Computed values

When the Hf3ZrBN3 (110) surface (Pm-3m) (outermost layer a half-occupied layer of Hf2N2, subsurface HfZrBN) is calculated with DFT (r2SCAN), the scalar surface stress ½ Tr f (positive if tensile) is 1.5 N/m.
When Cr5B2P (I4/mcm) is calculated with DFT (r2SCAN), the degree of current spin polarization (negative when minority-spin dominated) is -20 %, the minimum plasma energy ħω_p over all directions is 2.70 eV, the maximum directional plasma frequency ωp,max is 2.86 eV, the resistivity scaling figure of merit ρ0 × λ is 14.8 10⁻¹⁶ Ω m², the ρ × λ (best axis) is 14.4 10⁻¹⁶ Ω m² and the (ρλ)_max (worst axis) is 15.9 10⁻¹⁶ Ω m².
When SrMg2InSn (I4mm) (+1.8% [110]/[001] shear strain) is calculated with HISS+SOC, the calculated bandgap is 0.0 eV.
When MoFe4Cu (F-43m) is calculated with DFT (r2SCAN) (remark: metallic, and in good metals electrons carry most of the heat), the Pugh's ratio B/G is 1.68, the longitudinal acoustic velocity is 6.01 km s⁻¹, the transverse sound velocity is 3.46 km s⁻¹, the Debye sound velocity vD is 3.84 km s⁻¹, the ΘD is 497 K and the minimum lattice thermal conductivity is 1.4 W/m-K.
When MgCu2-type ScAl2 (at the lattice parameters of UAl2) is calculated with DFT (r2SCAN), the density of states within about 0.2 eV of the Fermi energy is 0.592 states/eV per atom.
When BiSb (R3m) is calculated with r2SCAN+rVV10, the colour parameter L* is 91, the CIELAB a* is -2, the CIELAB b* is -2 and the C*ab is 2.
We ran r2SCAN+U on CrTiSbO6 (P4_2nm) (at a temperature of 600 K) and found that its median heat-carrier MFP is 36 nm, its median group velocity vg of the heat carriers is 4.2 km s⁻¹ and its thermal-conductivity-weighted median phonon lifetime is 7.9 ps.
We ran DFT (r2SCAN) on Ca2PdZrO6 (P2_1/c) and found that its magnetic moment per atom is 0.0 μ_B/atom.
We ran r2SCAN+SOC on CaS3O10 (P2_1/c) and found that its VB spin splitting is 0.00 meV, its linear spin-splitting coefficient for holes is 0.00 eV Å, its spin splitting ΔCB is 0.00 meV and its spin-splitting parameter α of the conduction band is 0.00 eV Å.
We ran DFT (r2SCAN) on Zr2Cu2Sn (Cmmm) and found that its optical absorption per unit volume of a small spherical particle in water between 400 and 700 nm is 15 μm²/μm³ and its optical absorption per unit volume of a small spherical particle in water between 700 and 1350 nm is 5.2 μm²/μm³.
When BaF2 (P-62m) is calculated with DFT (r2SCAN), the average Bader volume per Ba atom is 23.0 Å3 and the average Bader volume per F atom is 15.1 Å3.
We ran r2SCAN with HSE06 band edges on the Pt3Te4/AlN(0001) interface (remark: this method failed its lab check) and found that its Schottky barrier height for electrons is 1.46 eV and its Schottky barrier height for holes is 4.15 eV.
When Y6GeSe2S3 (C2/m) is calculated with DFT (r2SCAN), the cell volume per atom is 23 Å³ per atom.
We ran DFT (r2SCAN) on NaGeH3 (P2_1/m) and found that its average distance d_avg from Na to the 9 nearest atoms is 2.626 Å.
When ZrGeO4 (C2/m) is calculated with DFT (PBEsol) (remark: doubtful), the direction-averaged hole mass mh (harmonic mean) is 2.338 m₀.
We ran DFT (r2SCAN) on Sr3AlN3 (P2_1/c) and found that its mean Bader charge on strontium atoms is 1.40 e, its mean Bader charge on aluminum atoms is 2.41 e and its mean Bader charge on nitrogen atoms is -2.20 e.
We ran r2SCAN+rVV10 shifted to the HSE06 gap on BiHgInS4 (Imma) and found that its calculated absorption onset energy minus bandgap is 0.95 eV, its direct optical absorption onset E_onset at 10 μm⁻¹ is 2.47 eV, its absorption coefficient at 589 nm from direct transitions is 4.7 per μm and its ideal solar cell efficiency η (thickness L = 0.5 μm, direct absorption) is 11.1 %.
When AgAu2Zn (Immm) is calculated with DFT (r2SCAN), the Re εr at 633 nm wavelength is -16 and the imaginary permittivity ε″ at 633 nm is 7.6.
We ran r2SCAN+rVV10 on rock-salt LiF(100) grown on hexagonal CdS(10-10) and found that its work of separation is 0.25 J/m2, its minimum interfacial distance is 2.43 Å and its interface dipole barrier is -1.09 eV.
When FeB-type EuCu is calculated with r2SCAN+U, the ⟨μ_spin(Eu)⟩ including induced moments is 7.37 μ_B.
When NaLi2As (Fm-3m) (at the lattice parameters of NaLi2Sb) is calculated with DFT (PBEsol) (remark: doubtful; without LO-TO splitting), the highest Γ-point phonon frequency is 268 cm-1.
When Y(NH3)(BH4)3 (Cmc21) is calculated with r2SCAN+rVV10, the calculated direct-gap volume deformation potential aV is 1.04 eV and the modulus of hydrostatic compression is 13.3 GPa.
When Mg2Ir2LiZn3 (C222) is calculated with DFT-LDA, the cell volume per atom is 14 Å³ per atom.
When P3-type NaVS2 is calculated with r2SCAN shifted to the HSE06 gap, the ordinary-ray index of refraction at a wavelength of 589 nm is 2.94 and the n (E ∥ c, λ = 589 nm) is 2.47.
We ran DFT (r2SCAN) on YMn2Ga2C (P4/mmm) and found that its d ln M/d ln V is 0.99 and its modulus of hydrostatic compression is 114 GPa.
When La3Ir2In3 (C2/m) is calculated with DFT (r2SCAN), the DOS at EF with SOC is 0.46 per eV per atom.
When C9H10N3O9Sm (P-1) is calculated with r2SCAN+rVV10 (remark: 4f levels left out), the distance to the convex hull is 159 meV per atom and the theoretical density is 2.35 g/cc.
We ran DFT (r2SCAN) on MoNiRu (Cmcm) and found that its bulk modulus B is 280 GPa.
When the Zr5C4Sb (0001) surface (R-3m) is calculated with DFT (r2SCAN), the surface energy is 1.2 J/m2.
When KGd2NbO6 (C2/m) is calculated with DFT (r2SCAN), the cell volume per atom is 14 Å³ per atom.
We ran r2SCAN+U+rVV10 on the NiRe2O8 (001) surface (C2/m) (outermost layer O, subsurface Re, from the bulk band edges) and found that its conduction band minimum below the vacuum level is 5.0 eV.
When Ta2Nb3V (R-3m) is calculated with PBEsol+DMFT, the largest long-lived d-shell local moment in the paramagnetic state is 0.241 μ_B, the max. d-shell μ_inst is 1.872 μ_B and the mass enhancement m*/m is 1.109.